Computed values

[r²SCAN] Hf2ZrGa4 (I4/mmm, tetragonal): states at Fermi level with spin-orbit coupling = 0.49 per eV per atom
[HSE06] La4Ge2SSe (Cmmm, orthorhombic): calculated band gap = 0.0 eV
[r²SCAN] HfWC (P31m): phonon-limited resistivity at 300 K = 69 μΩ cm
[r²SCAN] CaTa2F11 (Ibam, orthorhombic): density = 5.11 g/cm³
[HSE06 + SOC] BiMgTeO6 (P-31c, trigonal), free holes: highest power factor over relaxation time (300 K) = 8.7 ×10¹⁰ W/(m K² s), highest power factor over relaxation time (600 K) = 5.5 ×10¹⁰ W/(m K² s), highest power factor over relaxation time (900 K) = 2.7 ×10¹⁰ W/(m K² s)
[HSE06] ZrO2 (P2_1/c, monoclinic), He hopping between interstitial positions, monoclinic, neutral: migration barrier (within the (1 0 0) plane) = 1.54 eV
[r²SCAN] K2RuONCl5 (Pnma, orthorhombic): electrons per atom (filled shells, N 2p) = 2.6, band centre from the valence band top (filled shells, N 2p) = -8.07 eV, electrons per atom (filled shells, Cl 3p) = 5.5, band centre from the valence band top (filled shells, Cl 3p) = -2.30 eV
[r²SCAN] Hf2MnCo (Fm-3m): electrons per atom (filled shells, Hf 5d) = 3.2, band centre from the Fermi level (filled shells, Hf 5d) = -2.28 eV, electrons per atom (filled shells, Mn 3d) = 6.0, band centre from the Fermi level (filled shells, Mn 3d) = -1.18 eV, electrons per atom (filled shells, Co 3d) = 7.8, band centre from the Fermi level (filled shells, Co 3d) = -2.25 eV
[r²SCAN] TaCrMn (Imma, orthorhombic): electrons per atom (filled shells, Ta 5d) = 4.0, band centre from the Fermi level (filled shells, Ta 5d) = -2.45 eV, electrons per atom (filled shells, Cr 3d) = 5.2, band centre from the Fermi level (filled shells, Cr 3d) = -2.23 eV, electrons per atom (filled shells, Mn 3d) = 5.8, band centre from the Fermi level (filled shells, Mn 3d) = -2.49 eV
[r²SCAN] VWNi8 (Pmmn, orthorhombic), 2/2 SL: mean distance from W to its 12 nearest neighbours = 2.549 Å
[r²SCAN] Cd5(BO3)3F (Cm, monoclinic): elastic constant (C44) = 18.6 GPa, elastic constant (C55) = 32.8 GPa, elastic constant (C66) = 36.7 GPa, elastic constant (C15) = 13.1 GPa, elastic constant (C25) = 6.4 GPa, elastic constant (C35) = 5.8 GPa
[r2SCAN+U] Sr2FeGaO5 (Cmc2_1, orthorhombic), T/K = 300: median free path (heat carriers) = 16 nm, median speed (heat carriers) = 2.8 km/s, median lifetime (heat carriers) = 5.0 ps
[r2SCAN+rVV10] Li (110) [Im-3m]/MnIr (112) [P4/mmm] junction, lattice match 3: work of separation = 2.48 J/m², shortest distance across = 2.53 Å, contact potential = -1.17 eV
[r²SCAN] V3Mo2Au (P4/mmm, tetragonal) (remark: metallic, and in good metals electrons carry most of the heat): bulk over shear modulus = 2.40, longitudinal sound speed = 5.51 km/s, transverse sound speed = 2.85 km/s, mean sound speed = 3.19 km/s, Debye temperature = 386 K, minimum lattice thermal conductivity = 1.0 W/(m K)
[PBEsol + SOC] LiPtGa2 (Fm-3m): resistivity rise at 300 K = 0.35 % per K, resistivity at 77 K = 2.3 μΩ cm, resistivity of 8nm wire along best of three axes at 300 K = 25 μΩ cm, current weighted mean free path at 300 K = 10 nm, Drude lifetime at 300 K = 9.4 fs, electronic thermal conductivity by Wiedemann Franz at 300 K = 62 W/(m K)
[r2SCAN+rVV10] Cs2ZnBr4 (Pnma, orthorhombic): vibrational free energy (50 K) = 13 meV/atom, vibrational free energy (100 K) = 2 meV/atom, vibrational free energy (200 K) = -36 meV/atom, vibrational free energy (298 K) = -85 meV/atom, vibrational free energy (600 K) = -281 meV/atom, vibrational free energy (1000 K) = -600 meV/atom